First-principles data

formula, symmetry, system, method, remark, result, experiment
scheelite-type calcium molybdenum oxide, -, "+3% strain along [110], no Poisson relaxation", PET-OMAD-S (machine-learned potential), -, lowest q = 0 optical phonon frequency ν_opt (minus sign if imaginary) 107.6 cm^-1, -
ordered Mg0.5Zn0.5Ga, "Cmcm, #63", -, DFT (r2SCAN), -, "ε″ (interband, 0.5 eV) 68; ε″ (interband, 0.75 eV) 50; ε″ (interband, 1 eV) 43; ε″ (interband, 1.25 eV) 41; ε″ (interband, 1.5 eV) 51; ε″ (interband, 2 eV) 41", -
intermetallic Ti2RuRh, "Fm-3m, #225", -, DFT (r2SCAN), -, cell parameter a 6.150 Å; crystallographic density Dx 8.557 g cm⁻³; mean nearest-neighbour distance 2.663 Å, -
dibarium trisilicate (Ba2Si3O8), "P21/c, #14", "(102) slab, Ba termination above O and O, from the bulk band edges", hybrid DFT (HSE06), -, surface EA -1.21 eV, -
Na3Sc2PaS6 (sodium scandium protactinium sulfide), "C2/m, #12", -, DFT (r2SCAN), -, net spin moment 0.00 Bohr magnetons per atom, -
intermetallic AgZnAl, "Imm2, #44", -, DFT (r2SCAN), -, principal EFG component Vzz at the Al site -1.45 ×10²¹ V/m²; EFG asymmetry (Al) 0.47; magnitude of CQ(Al) 5.12 MHz; highest nuclear quadrupole resonance frequency of aluminum 1.48 MHz, -
Ti4GeTe8, "R3m, #160", -, hybrid DFT (HSE06), -, computed band gap Eg 0.00 eV, -
intermetallic YTi2CoIr, "I4mm, #107", -, DFT (r2SCAN), -, elastic shear modulus 42.1 GPa; tensile modulus 115 GPa; negative ratio of transverse to axial strain 0.36; crystallographic density Dx 8.09 g cm⁻³; incompressibility K 141 GPa; universal anisotropy 0.43, -
K2SeO3, "P-3m1, #164", -, OFR2, -, CBM effective mass 1.31 m_e, -
Y3InTe6 (yttrium indium telluride), "Cmc21, #36", -, r2SCAN+rVV10, -, energy above the ground-state hull 50 meV/atom; energy of cohesion 4.39 eV per atom; crystallographic density Dx 5.78 g cm⁻³; formation energy with SOC -1.311 eV per atom, -
intermetallic MnFe6Co, "P4/mmm, #123", -, SevenNet-l3i5 (machine-learned potential), without LO-TO splitting, highest phonon wavenumber at q = 0 (without LO–TO splitting) 268 cm^-1, -
orthorhombic antimony(III) selenide, "Pnma, #62", "antisite antimony on the selenium sublattice (Sb(Se)), Wyckoff 4c, x = 0.37, y = 0.25, z = 0.55, in the chemical potential limit that most favors the defect", r2SCAN+rVV10 with HSE06 band edges, -, defect formation energy at the valence band maximum (q = +1) 0.02 eV; defect formation energy at the valence band maximum (q = 0) 0.90 eV; defect formation energy at the valence band maximum (q = -1) 1.48 eV, -
In4SnTe3 (indium tin telluride), "I4/mcm, #140", -, r2SCAN+rVV10, -, principal EFG component Vzz at the In site -6.60 ×10²¹ V/m²; magnitude of CQ(In) 123 MHz; highest nuclear quadrupole resonance frequency of indium 20.5 MHz; EFG asymmetry (Sn) 0.00, -
ordered YSc0.5Al0.5N2, "R3m, #160", -, DFT-PBEsol, -, cell volume per atom 12.0 Å³ per atom, -
SnAs4O12, "Pbcn, #60", (110) slab, DFT (r2SCAN), -, surface energy σ 0.55 J m-2, -
Ba2LuAsO6, Fm-3m, -, DFT (r2SCAN), -, cell volume per atom 13.5 Å³ per atom, -
intermetallic Zr2Zn3Ga3, "Pmmm, #47", -, DFT (r2SCAN), -, average atomic basin volume of zirconium from Bader analysis 14.7 Å³; average atomic basin volume of zinc from Bader analysis 15.9 Å³; average atomic basin volume of gallium from Bader analysis 18.0 Å³, -
Nb2OTe4Cl10, "P-1, #2", -, hybrid DFT (HSE06), -, computed band gap Eg 1.45 eV, -
Co(0001) on Si3N4(0001) (α-silicon nitride structure), -, -, r2SCAN+rVV10 with HSE06 band edges, -, electron barrier height 3.79 eV, -
MoVPt2Se8 (molybdenum vanadium platinum selenide), "P2, #3", -, BEEF-vdW, -, average DOS within approximately ±0.4 eV of the Fermi level 0.368 states/eV per atom; spin polarization near the Fermi level -14.35 %; largest local magnetic moment (spin contribution) 1.098 μ_B, -
Nb2O5-doped TiO2 glass (5.8 mol% Nb2O5), -, -, r2SCAN+rVV10, a learned potential made the glass, glass-limit thermal conductivity at 300 K from Cahill's formula 1.1 W/(m·K); Cahill–Pohl κ_min(T → ∞) 1.3 W/(m·K); longitudinal speed of sound 6.03 km s⁻¹; shear wave speed 3.19 km s⁻¹, -
Pt5IrSe12 (platinum iridium selenide), "C2/m, #12", -, r2SCAN+rVV10, -, average atomic basin volume of platinum from Bader analysis 17.8 Å³; average atomic basin volume of iridium from Bader analysis 17.3 Å³; average atomic basin volume of selenium from Bader analysis 23.1 Å³, -
FrPH, "P1, #1", -, r2SCAN+rVV10, -, energy above the ground-state hull 4 meV/atom; crystallographic density Dx 4.30 g cm⁻³; formation energy with SOC -0.397 eV per atom, -
MgZn2O3 (magnesium zinc oxide), "P3m1, #156", at 20 gigapascals, DFT-PBEsol, -, "lowest q = 0 optical phonon frequency ν_opt (minus sign if imaginary) 48.12 cm^-1; lattice thermal conductivity at 300 K, averaged over x, y and z 18.22 W/(m·K); κph(300 K) perpendicular to the c axis 20.17 W/(m·K); κL,c(300 K) 14.31 W/(m·K); κl,avg (300 K, no isotope scattering) 18.93 W/(m·K)", -
In2S3, I41/amd, -, DFT (r2SCAN), -, formation energy from the elements -0.77 eV per atom, formation enthalpy = -85 kcal/mol (298 K)
Tl2Pt5S6, P21/c, -, DFT (r2SCAN), -, stiffness matrix element C11 123 GPa; stiffness matrix element C12 50.9 GPa; stiffness matrix element C13 67.5 GPa; stiffness matrix element C22 131 GPa; stiffness matrix element C23 44.7 GPa; stiffness matrix element C33 86.5 GPa, -
Cs3Sm2TbS6 (cesium samarium terbium sulfide), "C2/m, #12", -, r2SCAN+rVV10, -, electron effective mass along [100] 0.45 m_e; electron effective mass along b 0.45 m_e; effective electron mass along c* 0.58 m_e, -
double perovskite NaCa2IO6, -, "fluorine atom occupying an oxygen lattice site (F(O)), Wyckoff position 4e at (0.26, 0.73, 0.43)", r2SCAN with HSE06 band edges, -, emission linewidth at 300 K for hole capture by the 0 charge state 0.77 eV, -
intermetallic Pt2ZrAl, "P63/mmc, #194", (10-11) slab, DFT (r2SCAN), -, work function φ 3.69 eV, -
ZnGeF4, P-1, -, r2SCAN+rVV10, without LO-TO splitting, highest phonon wavenumber at q = 0 (without LO–TO splitting) 548 cm^-1, -
LaRhSb2 (lanthanum rhodium antimonide), "P4/nmm, #129", -, r2SCAN+rVV10, -, La 5d PDOS at EF (states/eV/La atom) 0.64; La 4f PDOS at EF (states/eV/La atom) 0.11; Rh 4d PDOS at EF (states/eV/Rh atom) 0.78; Sb 5s PDOS at EF (states/eV/Sb atom) 0.035; Sb 5p PDOS at EF (states/eV/Sb atom) 0.35, -
SrFe2(SO3)4, "P2/m, #10", -, r2SCAN+U, -, energy above the ground-state hull 158 meV/atom; crystallographic density Dx 3.30 g cm⁻³, -